Computed values

Mo3CrC3 (Pmn2_1, no. 31); r²SCAN; volume of the unit cell (28 atoms) 303.0 Å³
LaYGa2O6 (P3m1, no. 156); MACE-MPA-0 (machine-learned potential); volume of the unit cell (Z = 1) 126.2 Å³
zircon-type terbium vanadate; PET-OMat-S+D3(BJ) (machine-learned potential); volume of the unit cell 327.8 Å³; number of formula units Z 4; volume per atom 13.66 Å³
La2Ru2Cd (Immm, no. 71); PBEsol; volume of the unit cell (10 atoms) 221.8 Å³; volume per atom 22.18 Å³
In3ScO6 (R32, no. 155); SevenNet-0 (machine-learned potential); volume of the unit cell (hexagonal axes) 778.8 Å³; number of atoms in the cell 60; volume per atom 12.98 Å³
Y2Cr3Al (R-3m); PBEsol; volume of the unit cell (hexagonal axes, 18 atoms) 302.6 Å³
AlB2-type MgB2 (P6/mmm); r²SCAN; volume of the unit cell (Z = 1) 28.71 Å³
La4AcNi2Pd2In (Pmmm, no. 47); r²SCAN; volume of the unit cell 265.5 Å³; number of atoms in the cell 10